MnHf(AsO4)2 in #119, at 600 kelvin by r2SCAN+U => κL along a 3.4 W m⁻¹ K⁻¹, lattice thermal conductivity κl in the b direction 3.4 W m⁻¹ K⁻¹, lattice thermal conductivity κl in the c direction 4.1 W m⁻¹ K⁻¹
Pb2ZrTiO6 in Cm, electrons by HSE06 with spin–orbit coupling => Seebeck coefficient α for a doping density of 1e+18/cm³ at 900 K -653 μV K⁻¹, Seebeck coefficient α for a doping density of 1e+19/cm³ at 900 K -456 μV K⁻¹, Seebeck coefficient α for a doping density of 1e+20/cm³ at 900 K -264 μV K⁻¹, Seebeck coefficient α for a doping density of 1e+21/cm³ at 900 K -107 μV K⁻¹
C12H17NS in P21 by r2SCAN+rVV10 shifted to the HSE06 gap => index of refraction at 589 nm for light polarized 23° from the c-axis 1.64, refractive index along the b axis at 589 nm 1.85, refractive index for 589 nm light polarised at an angle of 36° to the a-axis 1.88
tetragonal CdSnAs2(110) deposited on chalcopyrite AgGaTe2(110) by r2SCAN+rVV10 (remark: not checked against measurements) => valence band offset ΔEv (positive if lower in the substrate) -0.14 eV, conduction band offset ΔEc (positive if lower in the substrate) -0.76 eV